Ba2AgScO4 [P4/mmm], gap: HSE06, wavelength: 589, thickness: 500 | DFT-r2SCAN | calculated Kane parameter Ep for the transition across the lowest direct bandgap 0.12 eV